Simulation summary

r²SCAN run on tetragonal Nb2AuAl in #139 finished: Im ε_inter at ħω = 0.5 eV = 46, Im ε_inter at ħω = 0.75 eV = 26, Im ε_inter at ħω = 1 eV = 18, Im ε_inter at ħω = 1.25 eV = 18, Im ε_inter at ħω = 1.5 eV = 21, Im ε_inter at ħω = 2 eV = 25
r²SCAN run on cubic MoZn6 in #225 finished: Im ε_inter at ħω = 0.5 eV = 14, Im ε_inter at ħω = 0.75 eV = 11, Im ε_inter at ħω = 1 eV = 9.9, Im ε_inter at ħω = 1.25 eV = 12, Im ε_inter at ħω = 1.5 eV = 12, Im ε_inter at ħω = 2 eV = 13
HSE06 + SOC run on rhombohedral Bi3ScS6 in #148 finished: intrinsic conductivity per unit relaxation time (σ/τ) at T = 900 K = 0.00018 ×10¹⁸ per Ω m s
r2SCAN+rVV10 and r2SCAN run on orthorhombic SiP in #36 finished: maximum thickness-shear-mode (TSM) coupling coefficient k² = 0.0 %, largest thin-film piezoelectric coefficient e_31,f = 0.02 C/m2, largest energy harvesting figure of merit e_31,f²/ε = 0 GPa
r²SCAN run on CaAlSiH in P3m1, (10-10) surface, ending in AlH over Si, from the bulk band edges finished: surface ionization energy = 5.44 eV
r2SCAN+U run on monoclinic RbTiP2O7 in #14 finished: zz component of the Rb electric-field-gradient tensor in its principal axis system = -3.55 ×10²¹ V/m², Rb quadrupolar asymmetry parameter η_Q = 0.50, magnitude of e²qQ/h at the Rb site = 11.5 MHz, highest NQR transition frequency for Rb = 5.97 MHz, zz component of the Ti electric-field-gradient tensor in its principal axis system = 6.30 ×10²¹ V/m², Ti quadrupolar asymmetry parameter η_Q = 0.12
DFT-LDA run on Mg4SSe2Te in P-4m2 finished: lowest optical phonon frequency at Γ (imaginary shown as negative) = 47.15 1/cm, average high-frequency dielectric constant = 4.993, isotropically averaged refractive index n(λ → ∞) = 2.235, birefringence n_∥ − n_⊥ relative to the optic axis = 0.000
r²SCAN run on orthorhombic La4P3O4 in #38 finished: C11 = 131 GPa, C12 = 38.2 GPa, C13 = 38.5 GPa, C22 = 157 GPa, C23 = 52.5 GPa, C33 = 109 GPa